First-principles data

compound; symmetry; method; theoretical electronic band gap [eV]
C3H6Cl4CuN2O; P2_1/c, No. 14; HSE06; 3.11